Simulation summary

Q: What does r2SCAN+rVV10 give for Rb2LiPa2Se6 in C2/m?
A: The Pa spin moment magnitude (with SOC) is 0.41 Bohr magnetons and the total spin moment M_spin with spin–orbit coupling (SOC) is 0.89 μB per formula unit.

Q: What does r2SCAN give for MgBePb2P4 in I-4?
A: The volumetric mass density is 5.048 g/cm³, the mean nearest-neighbour distance is 2.348 Å, the lattice constant a is 5.687 Å, the c-axis lattice parameter is 11.63 Å and the average distance from the Pb site to its 4 nearest neighbors is 2.625 Å.

Q: What does r2SCAN give for Ti2NbMo2 in R-3m?
A: The second-order elastic constant C11 is 251 GPa, the second-order elastic constant C12 is 152 GPa, the second-order elastic constant C13 is 131 GPa, the second-order elastic constant C33 is 264 GPa, the second-order elastic constant C44 is 65.8 GPa and the second-order elastic constant C14 is 15.7 GPa.

Q: What does r2SCAN give for LaNiRuGa2 in I-4m2 (remark: metallic, and in good metals electrons carry most of the heat)?
A: The B/G is 2.38, the longitudinal wave velocity is 4.51 km/s, the transverse wave speed cT is 2.34 km/s, the mean sound speed is 2.62 km/s, the Debye temperature is 297 K and the κ_min is 0.74 W/mK.

Task: estimate the r2SCAN+rVV10 result for NaLiNbCl6 in P-31c.
Answer: energy above the convex hull 20 meV per atom, cohesive energy (E_coh) 3.76 eV per atom and volumetric mass density 2.67 g/cm³

Task: estimate the HSE06 result for ZrSnO4 in P-421m.
Answer: formation energy -2.58 eV per atom

Q: What does r2SCAN give for Y5Al3 in I4/mcm?
A: The volume magnetization μ0M is 0.059 T and the degree of spin polarisation at the Fermi energy is 10 %.

Task: estimate the r2SCAN result for NdCoGe in P4/nmm.
Answer: largest sphere-integrated spin magnetic moment (4f moments omitted) 1.50 Bohr magnetons

Q: What does HSE06 give for TiTaCu in P4/nmm?
A: The V/N is 15.6 Å^3/atom.

Task: estimate the r2SCAN result for the (10-10) surface of LaAl2Ge2 in P-3m1 (ending in La over AlGe).
Answer: workfunction 2.33 eV

Task: estimate the LDA result for ReSnS2Se2 in P-3m1.
Answer: magnetic moment per atom 0.10 μB per atom

Q: What does r2SCAN+U give for orthorhombic La2CoO4 in Cmce?
A: The modulus of rigidity is 62 GPa and the Young's modulus is 162 GPa.

Q: What does r2SCAN give for Mg3NiCu2 in Cmmm (remark: metallic, and in good metals electrons carry most of the heat)?
A: The B/G is 2.29, the longitudinal wave velocity is 5.19 km/s, the transverse wave speed cT is 2.73 km/s, the mean sound speed is 3.05 km/s, the Debye temperature is 371 K and the κ_min is 0.99 W/mK.

Q: What does HSE06 + SOC give for free holes in BaAuSeF in Cmme?
A: The Seebeck coefficient α for a doping density of 1e+18/cm³ at 300 K is 463 μV K⁻¹, the Seebeck coefficient α for a doping density of 1e+19/cm³ at 300 K is 265 μV K⁻¹, the Seebeck coefficient α for a doping density of 1e+20/cm³ at 300 K is 81 μV K⁻¹ and the Seebeck coefficient α for a doping density of 1e+21/cm³ at 300 K is 32 μV K⁻¹.

Q: What does r2SCAN give for SrZrN2 in R-3m?
A: The energy above the convex hull is 0.0 meV per atom, the cohesive energy (E_coh) is 5.83 eV per atom and the volumetric mass density is 5.89 g/cm³.

Q: What does r2SCAN + SOC give for Sr5Sn3 in I4/mcm (remark: The undoped crystal's own electrons and holes change the coefficient by 10 μV/K or more up to 10²¹ per cm³ at 300 K, up to 10²¹ at 600 K and up to 10²¹ at 900 K, and the second set's often at heavier doping and lower temperature too. Those values, of which some even have their sign reversed, hang on the overlap, and on giving electrons and holes the same relaxation time. r2SCAN can close a real gap. HSE06 gives these bands no gap)?
A: The thermopower of the undoped material at 300 K assuming DOS-proportional scattering is -65 μV K⁻¹, the thermopower of the undoped material at 600 K assuming DOS-proportional scattering is -71 μV K⁻¹ and the thermopower of the undoped material at 900 K assuming DOS-proportional scattering is -84 μV K⁻¹.

Task: estimate the HSE06 result for Zn5S3F4 in P-4m2.
Answer: calculated VBM–CBM gap 4.12 eV

Q: What does r2SCAN give for Mo2AlC in R3m?
A: The EPC constant λ is 0.38, the proportion of the total e-ph coupling strength λ carried by the three lowest-lying branches is 47 %, the superconducting transition temperature is 0.32 K, the superconducting critical temperature Tc (anisotropic calculation) is 0.36 K, the McMillan Tc is 0.36 K and the Allen-Dynes superconducting critical temperature is 0.37 K.

Q: What does r2SCAN give for Ca2MgMoO6 in P21/c (300 K)?
A: The wavenumber below which modes carry 50% of the heat in a polycrystal with 100 nm grains is 90 cm^-1 and the wavenumber below which modes carry 90% of the heat in a polycrystal with 100 nm grains is 281 cm^-1.

Task: estimate the r2SCAN+rVV10 result for Ba2BiSb2 in Immm.
Answer: modulus of rigidity 19.3 GPa, Young's modulus 49.8 GPa, Poisson's ratio 0.29, volumetric mass density 6.60 g/cm³, B 39.7 GPa and universal anisotropy index A^U 0.67

Q: What does Meep, on r2SCAN+D4 give for 1T-TiTe2 in P-3m1?
A: The 365 nm extinction ratio as a wire-grid polarizer is 28.2 dB and the pass-axis transmittance of the wire grid at 365 nm is 65 %.

Task: estimate the r2SCAN result for AsNO in P32.
Answer: V/N 13.2 Å^3/atom

Q: What does r2SCAN give for RhPt in Pmmn?
A: The ε2^inter(3 eV) is 12 and the ε2^inter(5 eV) is 4.1.

Q: What does r2SCAN+rVV10 give for AgCuCdSnS4 in I-4?
A: The directional harmonic mean hole mass ⟨1/mh*⟩⁻¹ is 0.243 m₀.

Q: What does r2SCAN+rVV10 give for SrCaIrZn in R3m?
A: The 400–700 nm absorption cross section per volume of a sphere in water in the small-particle limit is 26 μm²/μm³ and the 700–1350 nm absorption cross section per volume of a sphere in water in the small-particle limit is 9.9 μm²/μm³.

Q: What does Boltzmann equation in PET-MAD, on a structure that the potential relaxed and DFT didn't give for RaPo in Fm-3m (temperature: 300)?
A: The average lattice thermal conductivity at 300 K from the Boltzmann transport equation with a machine-learned potential is 4.20 W/mK, the κph at 300 K along the most thermally conductive direction, from the BTE using a machine learning potential (MLP) is 4.20 W/mK, the phonon thermal conductivity κph in the direction where it is lowest, from the Boltzmann equation with an ML potential at 300 K is 4.20 W/mK, the ratio of κL along the most conductive direction to that along the least conductive at 300 K (Boltzmann transport, ML interatomic potential) is 1.00, the average lattice thermal conductivity without isotope scattering at 300 K from the Boltzmann transport equation with a machine-learned interatomic potential is 4.20 W/mK and the mean frequency-normalised phonon linewidth at 300 K from MLIP-based Boltzmann transport is 1.30 %.

Q: What does r2SCAN with HSE06 band edges give for Co on Zn's site in ZnP2S6 in C2/c (remark: further charges may be stable)?
A: The number of unpaired electrons per defect of charge +1 is 4, the number of unpaired electrons per defect of charge 0 is 3, the number of unpaired electrons per defect of charge -1 is 2 and the number of unpaired electrons per defect of charge -3 is 0.00.

Q: What does r2SCAN+rVV10 give for melt-quenched amorphous Zr0.5Ti0.36Bi0.14O1.93 (remark: a learned potential made the glass; this method failed its lab check; its conductivities tend to be low)?
A: The vibrational thermal conductivity at 600 K in the Allen–Feldman model is 1.12 W/mK.

Task: estimate the r2SCAN+U result for double perovskite NiMnIn2O6(010) surface (outermost layer O, subsurface O and InO, from the bulk band edges).
Answer: surface EA 4.73 eV

Q: What does PBEsol + SOC give for HfTe3 in P21/m?
A: The Tc with μ* = 0.10 is 0.30 K and the Tc with μ* = 0.16 is 0.00 K.

Task: estimate the r2SCAN result for ThPtAs in P3m1.
Answer: R(450 nm) 42 %, R(550 nm) 43 %, R(633 nm) 49 % and R(650 nm) 50 %

Q: What does r2SCAN+rVV10 give for SrZrO3(110) (Pm-3m) on CuGaSe2(101) (I-42d)?
A: The interfacial work of separation is 0.619 J/m2, the minimum atom–atom distance between film and substrate is 1.84 Å and the interface dipole potential step ΔV is -0.697 eV.